Computed values

In4Te3 (Pnnm) by PBE → unit cell volume (Z = 4) 945.3 Å³